First-principles data

DFT (r2SCAN) run on CaLa14Mg [P4/mmm] finished: energy above hull = 17 meV/atom, cohesive energy = 3.68 eV/atom, states at Fermi level = 0.85 per eV per atom, unenhanced Sommerfeld coefficient = 32.0 mJ/(mol K²), density = 5.51 g/cm³
DFT (r2SCAN) run on SrZnSi [P63/mmc] finished: energy above hull = 13 meV/atom, cohesive energy = 3.15 eV/atom, states at Fermi level = 0.26 per eV per atom, unenhanced Sommerfeld coefficient = 1.86 mJ/(mol K²), density = 4.19 g/cm³; vs measured: SrZnSi (Ni2In type, P63/mmc): density = 4.13 g/cm³ (direct density measurement)
DFT (r2SCAN) run on Mn3Rh5 [Amm2] finished: energy above hull = 40 meV/atom, cohesive energy = 4.89 eV/atom, states at Fermi level = 1.16 per eV per atom, unenhanced Sommerfeld coefficient = 21.84 mJ/(mol K²), density = 10.24 g/cm³
DFT (r2SCAN) run on PtIn3Ga [C2/m] finished: energy above hull = 105 meV/atom, cohesive energy = 3.42 eV/atom, states at Fermi level = 0.36 per eV per atom, unenhanced Sommerfeld coefficient = 4.25 mJ/(mol K²), density = 8.94 g/cm³, formation energy with spin-orbit coupling = -0.267 eV/atom